Simulation summary

[r²SCAN+rVV10 with HSE06 band edges] film of TiAl (101) on Al2O3 (100) (β-gallia type): n-type SBH = 2.36 eV
[DFT (r2SCAN)] SrMg2Au [#63] (remark: without LO-TO splitting): highest phonon wavenumber at q = 0 (without LO–TO splitting) = 241 1/cm
[DFT-PBEsol] Zn3Ag5Al4 [#8]: computed electronic band gap = 0.00 eV
[PBEsol+DMFT] PdAl2 [I4/mmm]: maximum PM-phase persistent d-shell moment = 0.014 Bohr magnetons, largest unscreened (instantaneous) d-shell local moment = 0.736 Bohr magnetons, quasiparticle mass renormalization = 1.007
[DFT (r2SCAN)] SrAg2S2 [#141]: position of the strongest infrared absorption band = 186 1/cm, IR intensity of the most intense mode = 422 km/mol, total infrared absorption intensity = 1018 km/mol, highest polar longitudinal optical phonon frequency = 362 1/cm
[hybrid DFT (HSE06)] LaCo4Sn3Sb9 [#146]: computed E_g^dir = 0.76 eV
[DFT (r2SCAN)] Pd3Au4In [#71]: resistivity × MFP, worst axis = 12.9 ×10⁻¹⁶ Ω m²
[DFT (r2SCAN)] MnNi2Pd8 [C2/m]: relative change in magnetic moment per unit volumetric strain, (dM/M)/(dV/V) = 0.16, bulk modulus −V(∂P/∂V) = 168 GPa
[r²SCAN+rVV10 shifted to the HSE06 gap] PtSnS4 [#10]: index of refraction at 589 nm almost perpendicular to the ab-plane = 3.39, refractive index at 589 nm in a direction 4° from the a axis = 3.61, refractive index for 589 nm light polarised parallel to the b-axis = 3.82
[DFT (r2SCAN)] SrMg3Ag2 [#12]: reflectance at 450 nm = 71 %, reflectance at 550 nm = 79 %, reflectance at 633 nm = 85 %, reflectance at 650 nm = 85 %
[DFT (r2SCAN)] EuPdTeO6 [#149]: computed band gap E_g of the nonmetallic spin channel = 2.29 eV
[r²SCAN+rVV10] Pm-3m AuZn(110) on P4/mmm CoPt(001), fit 4: separation work = 3.77 J/m², minimum distance across the interface d_min = 2.53 Å, ΔΦ (AuZn relative to CoPt) = 0.420 eV